compound & symmetry & method & remark & result \\
\hline
hexagonal cadmium monosulfide & - & DFT-PBEsol & - & volume of the unit cell (Z = 2) 98.55 Å³ \\
Ti2Ru intermetallic & I4/mmm & DFT-r2SCAN & - & unit cell volume 91.02 Å³; number of atoms in the cell 6 \\
AuGaAl intermetallic & P4/nmm & DFT-r2SCAN & - & cell volume 110.3 Å³; number of atoms in the cell 6; volume per atom 18.39 Å³ \\
TiIr4Pt intermetallic & F-43m & SevenNet-l3i5 (machine-learned potential) & - & unit cell volume (Z = 4) 388.4 Å³; volume per atom 16.18 Å³ \\
K2AuH5 (potassium gold hydride) & I4mm & MS2 & - & unit cell volume (Z = 2) 274.6 Å³ \\
Pb3CdS2Se2 & R-3m & PET-MAD-S 1.6 (machine-learned potential) & - & unit-cell volume (hexagonal axes) 630.4 Å³; number of atoms in the cell 24 \\
WO2Cl2 & Cmcm & SCAN+rVV10 & - & conventional cell volume 408.9 Å³; number of formula units Z 4 \\
chalcopyrite copper gallium ditelluride & - & PET-OMAD-S+D3(BJ) (machine-learned potential) & - & cell volume V 414.7 Å³; number of atoms in the cell 16; volume per atom 25.92 Å³ \\
MnOs4Ga intermetallic & P-3m1 & DFT-r2SCAN & - & volume of the conventional unit cell (6 atoms) 84.42 Å³ \\
NiCr2O4 & Fd-3m & DFT-PBEsol & - & volume of the unit cell (56 atoms) 548.8 Å³; volume per atom 9.800 Å³ \\
elemental rubidium & I4/mmm & DFT-r2SCAN & - & volume of the unit cell 189.0 Å³; number of atoms in the cell 2; volume per atom 94.50 Å³ \\
half-Heusler ZrRhBi & - & optB88-vdW & - & unit cell volume (Z = 4) 267.3 Å³; volume per atom 22.27 Å³ \\
B4 zinc monoxide & - & DFT-PBEsol & - & unit cell volume (4 atoms) 47.11 Å³ \\
Sr4In2PN & Amm2 & DFT-r2SCAN & - & volume of the unit cell (Z = 2) 482.1 Å³; volume per atom 30.13 Å³ \\
NbP & I41md & DFT-PBE & - & cell volume (8 atoms) 128.1 Å³; volume per atom 16.02 Å³ \\
ordered Si1.5Ge1.5N4 & Pm & CHGNet 0.3.0 (machine-learned potential) & - & conventional cell volume (14 atoms) 163.9 Å³ \\
β′-AgZn & Pm-3m & DFT-r2SCAN & - & volume of the conventional unit cell (2 atoms) 30.98 Å³ \\
TaVCo intermetallic & Ima2 & MACE-MPA-0 (machine-learned potential) & - & volume of the unit cell (Z = 4) 170.8 Å³ \\
V5RhIn2 intermetallic & P-4m2 & DFT-PBEsol & - & unit cell volume (Z = 1) 117.6 Å³ \\
LuIrGe (lutetium iridium germanide) & Pnma & r2SCAN+rVV10 & - & unit cell volume 210.8 Å³; number of formula units Z 4 \\
51R-SiC & R3m & Vashishta (force field) & - & unit cell volume (hexagonal axes) 1052 Å³; number of formula units Z 51 \\
HfTi2GeC4 & P3m1 & PET-OMat-S (machine-learned potential) & - & volume of the unit cell (Z = 1) 109.0 Å³; volume per atom 13.63 Å³ \\
WTiS2Te2 & P-6m2 & rVV10 & - & conventional cell volume (Z = 1) 134.8 Å³ \\
LiNbO3-type zinc tin trioxide & R3c & DFT (LDA) & - & unit cell volume (hexagonal axes, Z = 6) 331.0 Å³; volume per atom 11.03 Å³ \\
cubic double perovskite Sr2MnWO6 & Fm-3m & DFT-r2SCAN & - & unit cell volume (40 atoms) 521.7 Å³ \\
Sc3CuAl3Ge2 & P-62m & PET-OMAD-S (machine-learned potential) & - & volume of the unit cell 151.8 Å³; number of atoms in the cell 9; volume per atom 16.86 Å³ \\
Li2SiF6 & P-31m & r2SCAN0 & - & unit cell volume (9 atoms) 79.29 Å³; volume per atom 8.810 Å³ \\
TaVS5 (tantalum vanadium sulfide) & I4mm & PET-OMat-S (machine-learned potential) & - & unit-cell volume (14 atoms) 450.0 Å³ \\
Zr4MgSiC2 & P-6m2 & DFT-PBEsol & - & unit-cell volume 137.7 Å³; number of formula units Z 1; volume per atom 17.21 Å³ \\
TiNbSbO6 & P-1 & DFT-r2SCAN & - & unit cell volume (Z = 2) 221.9 Å³ \\
SnO2 & P42/nmc & DFT-HSE06 & - & cell volume V 68.17 Å³; number of atoms in the cell 6 \\
Ti2FeIrCo2Al2 & P-4m2 & DFT-r2SCAN & doubtful & cell volume 102.3 Å³; number of atoms in the cell 8 \\